Calculated properties

crystal	space group	method	result
SnSiO4	P2/c	r²SCAN	unit cell volume 115.4 Å³; number of formula units Z 2
Ba2H3Cl	P-3m1	SevenNet-0 (machine-learned potential)	unit cell volume 126.6 Å³; number of atoms in the cell 6; volume per atom 21.09 Å³
AcFe2RhO6(O2)	P2/m	r²SCAN+U	unit cell volume (Z = 1) 159.8 Å³
HfSi3C4	P3m1	PBE	unit cell volume (Z = 1) 94.53 Å³
Hg2SSe	P3m1	SevenNet-0 (machine-learned potential)	unit cell volume 115.8 Å³; number of formula units Z 1
GaB5N4P2	Amm2	r²SCAN+D3(BJ)	unit cell volume (24 atoms) 291.2 Å³; volume per atom 12.13 Å³
AcPtGe	P-6m2	r²SCAN	unit cell volume 74.34 Å³; number of formula units Z 1
NpOTe	P4/nmm	r²SCAN	unit cell volume (6 atoms) 137.3 Å³
Heusler Ni2MnSn	Fm-3m	vdW-DF2	unit cell volume 240.8 Å³; number of formula units Z 4
t-ZrO2	-	r²SCAN	unit cell volume (6 atoms) 67.85 Å³; volume per atom 11.31 Å³
TiCoIrSn	I-4m2	PBEsol	unit cell volume 116.5 Å³; number of formula units Z 2; volume per atom 14.56 Å³
W6AlGe	Pm-3	r²SCAN+rVV10	unit cell volume (Z = 1) 121.6 Å³; volume per atom 15.20 Å³